Compound	Space group	Method	Remark	Result
dirubidium telluride	P6₃/mmc	r2SCAN+rVV10	-	unit cell volume (Z = 2) 247.6 Å³; volume per atom 41.27 Å³
CsKO₂Cl	Cm	PBEsol	-	conventional cell volume (10 atoms) 265.0 Å³
Ag₄Sn₇Se₁₆	R3̄m	r2SCAN+rVV10	-	volume of the unit cell (hexagonal axes) 2071 Å³; number of formula units Z 3
lithium tetrathioantimonate	Pmn2₁	r²SCAN	-	cell volume 351.2 Å³; number of formula units Z 2
TiMnRhPb	F4̄3m	PBEsol	-	unit cell volume (16 atoms) 241.7 Å³
CaZn₂Ge₂	P4/nmm	PBEsol	-	unit-cell volume 188.4 Å³; number of formula units Z 2
ZrW2O8	C2/c	vdW-DF3-opt2	-	cell volume V (44 atoms) 555.3 Å³
Fe2(SeO3)3	P63/m	r²SCAN	-	volume of the conventional unit cell (28 atoms) 401.0 Å³
Th₃Ni₃Sn₄	I4̄3d	r²SCAN	-	cell volume V (40 atoms) 900.4 Å³
Zr₂TiS₂Se₄	P3m1	rVV10	-	unit cell volume (Z = 1) 215.0 Å³
LiPbP	P4₂/mmc	r²SCAN	-	conventional cell volume (Z = 2) 156.9 Å³; volume per atom 26.15 Å³
V₃Mo	Immm	r²SCAN	-	unit cell volume 110.5 Å³; number of atoms in the cell 8
TaAl	I4₁/amd	PET-MAD-S 1.6 (machine-learned potential)	-	unit cell volume (8 atoms) 132.1 Å³
BaPdGe2	R-3m	AM05	-	unit cell volume (hexagonal axes) 278.9 Å³; number of atoms in the cell 12
CsCl-type nickel monosilicide	-	RPBE	-	unit-cell volume 23.29 Å³; number of formula units Z 1
In₂GaAlO₆	Cm	r²SCAN	-	volume of the conventional unit cell (20 atoms) 241.2 Å³
CdZn₁₉Sn₂₀N₄₀	P4̄	HSE06	-	conventional cell volume 1081 Å³; number of atoms in the cell 80
In₂AlAs₂Sb	P3m1	PBEsol	-	volume of the conventional unit cell 170.7 Å³; number of atoms in the cell 6
Cs₂TcBr₆	Fm3̄m	r²SCAN	-	unit-cell volume 1230 Å³; number of formula units Z 4
ScRhPtSn	F4̄3m	r²SCAN	-	unit cell volume 272.6 Å³; number of formula units Z 4
TaVB₄	Pmma	HSE06	-	unit cell volume (Z = 2) 101.0 Å³
MgB2H8	P-3m1	PBE+D3(BJ)	doubtful	volume of the conventional unit cell (11 atoms) 101.0 Å³
Pb₂SiC	Cm	LDA	-	volume of the unit cell (16 atoms) 322.5 Å³
LuBiO₄	I4₁/a	CHGNet 0.3.0 (machine-learned potential)	-	unit cell volume (Z = 4) 313.7 Å³
Ge₃NbO₈	Cmmm	LDA	-	unit cell volume 221.8 Å³; number of atoms in the cell 24
TmMg	Pm3̄m	PET-OMat-S (machine-learned potential)	-	conventional cell volume (Z = 1) 52.60 Å³
CaLaCo₄B₄	P4/mmm	r²SCAN	-	unit cell volume 127.8 Å³; number of formula units Z 1
ZnSc3N2	P63/mmc	r²SCAN	-	unit cell volume 171.6 Å³; number of formula units Z 2
Pb3ZnSe4	I-42m	r²SCAN	-	unit cell volume 558.4 Å³; number of formula units Z 2
RbAuSiS₃	C2/m	r2SCAN+rVV10	-	unit cell volume 644.2 Å³; number of formula units Z 4
AgIrCu2Al2	Fmm2	PBEsol	-	cell volume V (Z = 4) 347.8 Å³; volume per atom 14.49 Å³
ZnCd₅O₆	P31m	r2SCAN+rVV10	-	unit cell volume (12 atoms) 182.9 Å³